With HSE06, we obtain for PbMg(SO4)2 (C2/m) a calculated Eg^dir of 6.49 eV, a calculated fundamental gap including spin–orbit effects of 5.45 eV and a calculated direct band gap with SOC of 5.61 eV.
Calculations on neutral H in an interstitial position (H(i)) in tetragonal Rh6VTa (P4/mmm) (32-site supercell) with rMS-RPBEl yield an average DOS within approximately ±0.4 eV of the Fermi level of 0.545 states/eV per atom.
Calculations on monoclinic AlInO3 (P2_1/m) with LDA yield a lowest zone-centre optic mode frequency (negative when imaginary) of 84.22 cm^-1, a mean high-frequency relative permittivity of 3.513 and a n_avg (long-wavelength limit, mean over directions) of 1.874.
With PBEsol, we obtain for rhombohedral Al3GaMg2O8 (R3m) (-1.2% (10-10) biaxial strain) a calculated smallest direct gap of 3.605 eV.